TiK2At6 (Fm-3m) by r2SCAN+rVV10 → splitting of the top two valence bands 0.00 eV